First-principles data

CaGePbSnTe4 in No. 47 was studied in r2SCAN+rVV10, where its magnetic moment equals 0.00 μB per formula unit.
HgGa2O4 in Fd-3m was studied in hybrid DFT (HSE06), where its magnetic moment equals 0.00 μB per formula unit.